First-principles data

| compound | space group | system | functional | remark | work function [eV] |
|---|---|---|---|---|---|
| AlPt | - | (110)-oriented film, t ≈ 9 Å, outermost Al atoms replaced with In | r²SCAN | - | 3.99 |
| BaGa2Pt2Sr (11-20) surface | P-3m1, trigonal | t_film = 10.9 Å | GGA-PBEsol | - | 3.21 |
| InLaO (113) surface | P4/nmm, tetragonal | - | r²SCAN | - | 2.51 |
| IrPSr (110) surface | P2_13, cubic | top layer IrPSr, then IrP | r²SCAN | - | 3.18 |
| Au7Rb4Sn2 (01-12) surface | R-3m, rhombohedral | top layer Au, then 2 Rb | r²SCAN | - | 3.01 |
| NaZn13-type Cu13La (100) surface | - | top layer half a layer of La, then 2 Cu | r²SCAN | - | 3.28 |
| Rh3Ta (0001) surface | R-3m, rhombohedral | t_film = 17.7 Å | HSE | - | 4.66 |
| tr6-calcium disilicide (01-12) surface | - | - | r²SCAN+rVV10 | - | 3.69 |
| BaGaGe | P63/mmc | (10-10) surface, ending in 0.5 Ba (out of 2 Ba) over Ga (out of GaGe), Ge (out of GaGe), 1.5 Ba (out of 2 Ba) and GaGe | r²SCAN | - | 2.58 |
| Au2Ta (10-11) surface | P6/mmm, hexagonal | - | r²SCAN | - | 4.77 |
| AlPt9 (122) surface | P-1, triclinic | - | r²SCAN | - | 5.57 |
| Al2CeGe2 (10-11) surface | P-3m1, trigonal | - | r²SCAN+rVV10 | - | 3.40 |
| Al45V7 (100) surface | C2/m, monoclinic | top layer 2 Al, then 2 Al and 2 Al | r²SCAN | - | 4.17 |
| YRuB2 | Pnma | (100) surface, ending in Ru over 2 B | r²SCAN | - | 4.07 |
| MnWZr (010) surface | Imma, orthorhombic | - | r²SCAN | - | 4.35 |
| CGd5Ge3 (11-20) surface | P6_3/mcm, hexagonal | - | r²SCAN | - | 3.84 |
| PdPt2Sn (111) surface | P4/mmm, tetragonal | top layer PdPt2Sn, then PdPt2Sn | r²SCAN | - | 5.03 |
| AlGaLaPd (11-20) surface | R3m, rhombohedral | t_film = 8.5 Å | LDA | - | 3.94 |
| HgSnBi2 | Fm-3m | (110) surface, 10.8 Å film | GGA-PBEsol | - | 4.25 |
| BiMoO4 (111) surface | Cmcm, orthorhombic | - | r²SCAN | - | 4.91 |
| α-WB | I41/amd | (112) surface | r²SCAN | - | 4.78 |
| C14 Mg2Y (10-11) surface | P6_3/mmc, hexagonal | top layer half a layer of Mg, then 2 Mg | r²SCAN | - | 3.47 |
| Ag8LaTe6 (11-20) surface | R-3, rhombohedral | t_film = 7.6 Å | HSE | - | 5.40 |
| Heusler MnNi2Sb (111) surface | - | top layer Mn, then Ni | r²SCAN | - | 3.50 |
| Ag5F6 (010) surface | C2/m, monoclinic | t_film = 14.6 Å | HSE | - | 6.33 |
| BLaPt2 (0001) surface | P6_222, hexagonal | top layer half a layer of B, then LaPt2 | r²SCAN | - | 3.47 |
| Al3AuSi2Y3 (10-10) surface | P-62m, hexagonal | t_film = 17.9 Å | LDA | - | 3.07 |
| Y5In3 | P63/mcm | (10-11) surface, ending in Y over In | r²SCAN | - | 3.11 |
| Ra2Si (110) surface | Fm-3m, cubic | t_film = 11.4 Å | GGA-PBEsol | - | 2.45 |
| L10 AgPd (100) surface | P4/mmm, tetragonal | - | r²SCAN | - | 4.71 |
| Ge3O4 | - | (010)-oriented film, t ≈ 12 Å, outermost O atoms replaced with Se | HISS | doubtful: this k-mesh is coarse for a metal | 5.20 |
| MnV5O12 | C2 | (100) surface, ending in 3 O over O, 2 V and 2 O | r²SCAN | - | 5.88 |